First-principles data

compound & space group & method & enthalpy of formation [eV/atom] \\
\hline
Ta₁₀Rh₅H₄ & P4₂/mnm & r²SCAN+rVV10 & -0.30 \\
TbCuO₂ & R-3m & r2SCAN & -2.59 \\
half-Heusler VFeSb & - & PBEsol & -0.25 \\
NaEr(PO₄)F & C2/m & r2SCAN & -3.24 \\
ordered In₀.₇₅Ga₀.₂₅S & P-6m2 & r2SCAN & -0.70 \\
CsCrBr₄ & C2/c & PBE & -1.14 \\
Pb₃NbS₆ & P-31c & r2SCAN & -0.66 \\
Ag2BrCl & P4/mmm & r2SCAN & -0.54 \\
CdAs & Pbca & r²SCAN+rVV10 & -0.15 \\
Y₄Pb₂SnSi & Amm2 & r2SCAN & -0.72 \\
LiSnAsTe & Pmn21 & PBEsol & -0.35 \\
Zr₂Fe₃Ni₉P₇ & P-6 & PBEsol & -0.83 \\